First-principles data

Task: estimate the r2SCAN meta-GGA result for tetragonal BaLa2PdO5 (P4/mbm, no. 127) (temperature: 300 K).
Answer: percentage ratio of third-order to harmonic forces under classical thermal sampling 16, percent 4-phonon contribution to τ⁻¹ of heat-carrying phonons 12 and tunnelling contribution as a percentage of thermal conductivity 17

Task: estimate the r2SCAN with spin–orbit coupling result for conduction electrons in monoclinic LaCuS2 (P2_1/c, no. 14).
Answer: maximum power factor divided by relaxation time at 300 K 7.9 ×10¹⁰ W/(m K² s), maximum power factor divided by relaxation time at 600 K 21 ×10¹⁰ W/(m K² s) and maximum power factor divided by relaxation time at 900 K 32 ×10¹⁰ W/(m K² s)